Calculated properties

When Ag₄SiGeSe₅S [Cm, monoclinic] is calculated with AM05 (remark: doubtful: it includes the strain energy of another functional's geometry), the formation energy referenced to the Cm phases of Ag₄SiGeSe₆ and Ag₄SiGeS₆ is 13.93 meV atom⁻¹.